BSeF (#160); r2SCAN+rVV10; molar heat capacity at constant volume at 50 K 12.6 J/(mol K); molar heat capacity at constant volume at 100 K 27.9 J/(mol K); molar heat capacity at constant volume at 200 K 45.9 J/(mol K); molar heat capacity at constant volume at 298 K 55.2 J/(mol K); molar heat capacity at constant volume at 600 K 67.2 J/(mol K); molar heat capacity at constant volume at 1000 K 71.7 J/(mol K)
Ho₃CuGeS₇ (#173); r2SCAN meta-GGA; molar heat capacity at constant volume at 50 K 78 J/(mol K); molar heat capacity at constant volume at 100 K 163 J/(mol K); molar heat capacity at constant volume at 200 K 245 J/(mol K); molar heat capacity at constant volume at 298 K 271 J/(mol K); molar heat capacity at constant volume at 600 K 292 J/(mol K); molar heat capacity at constant volume at 1000 K 296 J/(mol K)
zinc-blende beryllium polonide (BePo); r2SCAN meta-GGA; molar heat capacity at constant volume at 50 K 16.8 J/(mol K); molar heat capacity at constant volume at 100 K 24.8 J/(mol K); molar heat capacity at constant volume at 200 K 36.6 J/(mol K); molar heat capacity at constant volume at 298 K 42.6 J/(mol K); molar heat capacity at constant volume at 600 K 47.8 J/(mol K); molar heat capacity at constant volume at 1000 K 49.2 J/(mol K)
ordered KI₀.₅Br₀.₅ (#166); r2SCAN+rVV10; molar heat capacity at constant volume at 50 K 30.2 J/(mol K); molar heat capacity at constant volume at 100 K 43.2 J/(mol K); molar heat capacity at constant volume at 200 K 48.0 J/(mol K); molar heat capacity at constant volume at 298 K 49.0 J/(mol K); molar heat capacity at constant volume at 600 K 49.6 J/(mol K); molar heat capacity at constant volume at 1000 K 49.8 J/(mol K)